Compound & Space group & System & Theory & Remark & Result \\
\hline
MgHfRhIn & P4mm, #99 & - & DFT-r2SCAN & - & per-atom electron population of the occupied In(5p) states 2.6; DOS-weighted average of E − E$_{F}$ over occupied In 5p states -3.14 eV \\
CaLaCrTaO$_{6}$ & Pc, #7 & - & r2SCAN+U & - & electron effective mass along the b axis 0.93 m_0; effective electron mass in the a direction 1.1 m_0 \\
TiW$_{3}$ & Immm, #71 & - & DFT-r2SCAN & - & one-dimensional rms displacement of Ti atoms at 0 K 0.038 Å; one-dimensional rms displacement of W atoms at 0 K 0.026 Å \\
C36 HfZn2 & P63/mmc & - & DFT-r2SCAN & - & μ$_{0M}$ 0.25 T; degree of spin polarisation at the Fermi energy -12 % \\
Ga$_{5}$Bi$_{2}$AsSb$_{2}$ & I$\bar{4}$m2, #119 & - & DFT-r2SCAN & - & V/N 28.8 Å³/atom \\
NiPtF$_{6}$ & P$\bar{3}$1c, #163 & 600 K & r2SCAN+U & - & phonon thermal conductivity in the a direction inside one 100 nm grain 2.8 W m-1 K-1; lattice thermal conductivity along the b axis within a single 100 nm grain 2.8 W m-1 K-1; single-grain lattice thermal conductivity κ$_{l}$ (c axis, 100 nm grain) 4.0 W m-1 K-1 \\
Sr$_{2}$AgO$_{2}$Br & R$\bar{3}$m, #166 & - & SOGGA & - & strong-absorption onset (α = 10 μm⁻¹) 3.180 eV; reflectivity R(λ = 589 nm) 14.49 %; n at 589 nm 2.229; absorption index k at 589 nm 0.000; n at 193 nm 2.215; absorption index k at 193 nm 0.650 \\
YPd$_{5}$Sn & P4/mmm, #123 & scandium-on-yttrium substitution, dopant: Sc, 25% & WC & - & DOS within ~0.4 eV of E$_{F}$ 0.224 states/eV per atom \\
CsCePo2 & R-3m & - & r2SCAN+rVV10 & - & V/N 44.6 Å³/atom \\
HfZrO$_{4}$ & P$\bar{1}$, #2 & neutral oxygen vacancy, Wyckoff 2i, x = 0.05, y = 0.76, z = 0.98, oxygen-rich growth & DFT-r2SCAN & - & defect formation energy (no ionic relaxation) 6.70 eV; total magnetic moment change ΔM 0.0 Bohr magnetons \\
Ba$_{2}$V$_{2}$O$_{7}$ & P$\bar{1}$, #2 & (100) surface plane, terminated by a half layer of O, with O beneath & DFT-r2SCAN & - & surface relaxation Δz of the outer O atoms (relative to the slab center, outward positive) -0.08 Å \\
KLiCdS$_{2}$ & P3m1, #156 & - & DFT-r2SCAN & - & modulus of rigidity 21.2 GPa; tensile modulus 53.4 GPa; lateral contraction ratio ν 0.26; crystallographic density D$_{x}$ 3.17 g cm⁻³; bulk modulus (K) 36.7 GPa; elastic anisotropy (universal index) 0.22 \\
F-43m InAs(111)A on R-3c Al2O3(0001) & - & - & r2SCAN+rVV10 with HSE06 band edges & - & VBM of InAs relative to Al$_{2}$O$_{3}$ 4.16 eV; CBM of InAs relative to Al$_{2}$O$_{3}$ -3.74 eV \\
YbFe2O4 & R-3m & - & BLYP & - & Yb spin magnetic moment m$_{s}$ 0.47 Bohr magnetons; Fe spin magnetic moment m$_{s}$ 3.34 Bohr magnetons; O spin magnetic moment m$_{s}$ 0.17 Bohr magnetons \\
In2TeSe4 & I4/m & (101) surface, ending in Se over In & r2SCAN+rVV10 & - & surface relaxation Δz of the outer Se atoms (relative to the slab center, outward positive) 0.26 Å \\
Sc2MoMn3 & C2/m & - & DFT-r2SCAN & - & electronic DOS at the Fermi energy 0.86 per eV per atom \\
CdSb$_{2}$ & I4$_{1}$22, #98 & - & r2SCAN+SOC & The undoped crystal's own electrons and holes change the coefficient by 10 μV/K or more up to 10¹⁸ per cm³ at 300 K, up to 10¹⁹ at 600 K and up to 10²⁰ at 900 K, and the second set's often at heavier doping and lower temperature too. Those values, of which some even have their sign reversed, hang on the gap, and on giving electrons and holes the same relaxation time. r2SCAN usually makes a gap too narrow. HSE06 gives these bands a gap of 0.34 eV & a-axis Seebeck coefficient α$_{a}$ (undoped, T = 300 K) -44 μV/K; a-axis Seebeck coefficient α$_{a}$ (undoped, T = 600 K) -12 μV/K; a-axis Seebeck coefficient α$_{a}$ (undoped, T = 900 K) -30 μV/K; thermoelectric power of the undoped crystal parallel to the c axis at 300 K -105 μV/K; thermoelectric power of the undoped crystal parallel to the c axis at 600 K -128 μV/K; thermoelectric power of the undoped crystal parallel to the c axis at 900 K -131 μV/K \\
SrNiSO$_{6}$ & P312, #149 & (0001)-plane biaxial strain: +0.5% & DFT-HSE06 & - & lattice strain perpendicular to the (0001) planes -0.361 % \\
Ca$_{2}$HfZrN$_{4}$ & P2/m, #10 & - & r2SCAN shifted to the HSE06 gap & - & calculated absorption threshold measured from the band-gap energy 0.71 eV; photon energy hν at the 10 per micron onset of direct absorption 2.28 eV; coefficient of direct absorption for 589 nm light 0.68 per μm; ideal PCE at 0.5 μm absorber thickness (direct transitions only) 12.6 % \\
Pu$_{2}$Br$_{3}$Cl & C2/m, #12 & - & r2SCAN+U & - & average Bader volume per Pu atom 24.9 Å³; average Bader volume per Br atom 39.9 Å³; average Bader volume per Cl atom 28.8 Å³ \\
K2U2TiSe6 & C2/m & - & r2SCAN+rVV10 & - & K-site V$_{zz}$ -1.56 ×10²¹ V/m²; EFG asymmetry parameter η at the K site 0.11; magnitude of e²qQ/h at the K site 2.27 MHz; highest K NQR frequency 1.14 MHz; Ti-site V$_{zz}$ 1.29 ×10²¹ V/m²; EFG asymmetry parameter η at the Ti site 0.15 \\
Hf$_{3}$C$_{2}$As & P6$_{3}$/mmc, #194 & - & DFT-r2SCAN & - & average partial charge on hafnium by Bader partitioning 1.93 e; average partial charge on carbon by Bader partitioning -2.17 e; average partial charge on arsenic by Bader partitioning -1.43 e \\
NbMoSi$_{4}$ & C2/m, #12 & pressurized to 3 GPa & SevenNet-l3i5 (machine-learned potential) & - & lowest zone-center optical phonon frequency (negative if imaginary) 164.1 cm⁻¹ \\
La2RhIr3Sb4 & P-4m2 & - & DFT-r2SCAN & - & electronic DOS at the Fermi energy 0.56 per eV per atom \\
Ac2MgRhO6 & P21/c & - & DFT-r2SCAN & - & per-atom electron population of the occupied O(2p) states 4.9; DOS-weighted average of E − E$_{F}$ over occupied O 2p states -3.21 eV \\
C4H5N & Pnma & - & r2SCAN+rVV10 & - & energy above the hull (EAH) 179 meV atom⁻¹; atomization energy per atom 4.76 eV per atom; crystallographic density D$_{x}$ 1.25 g cm⁻³ \\
SrAg$_{2}$Si$_{2}$ & I4/mmm, #139 & hole transport & r2SCAN+SOC & The undoped crystal's own electrons and holes change the coefficient by 10 μV/K or more up to 10²⁰ per cm³ at 300 K, up to 10²¹ at 600 K and up to 10²¹ at 900 K, and the second set's often at heavier doping and lower temperature too. Those values hang on the overlap, and on giving electrons and holes the same relaxation time. r2SCAN can close a real gap & Seebeck coefficient at 900 K and a carrier concentration of 1e+18 cm⁻³ 1 μV/K; Seebeck coefficient at 900 K and a carrier concentration of 1e+19 cm⁻³ 1 μV/K; Seebeck coefficient at 900 K and a carrier concentration of 1e+20 cm⁻³ 1 μV/K; Seebeck coefficient at 900 K and a carrier concentration of 1e+21 cm⁻³ 1 μV/K \\
BaCoO$_{2}$ & P3$_{1}$21, #152 & - & DFT-r2SCAN & - & modulus of rigidity 31 GPa; tensile modulus 83 GPa \\
Rb2CuPu3O12 & P-1 & - & r2SCAN+U & - & energy above the hull (EAH) 102 meV atom⁻¹; crystallographic density D$_{x}$ 6.20 g cm⁻³ \\
Ga3AlAsSb3 & P3m1 & - & PET-OMAD-S (machine-learned potential) & - & lowest zone-center optical phonon frequency (negative if imaginary) 37.41 cm⁻¹ \\
CeMn(AsO4)2 & No. 119 & - & r2SCAN+U & - & mean-field estimate of the ordering temperature 7.2 K; Curie-Weiss temperature θ$_{CW}$ -8.8 K; spin wave (SW) bandwidth W$_{SW}$ 0.83 meV; spin-wave velocity along the fastest direction 0.62 km s⁻¹; minimum spin-wave velocity 0.07 km s⁻¹ \\
Cs3KSe4 & Immm & (101) surface & r2SCAN+rVV10 & - & surface formation energy 0.25 J m-2 \\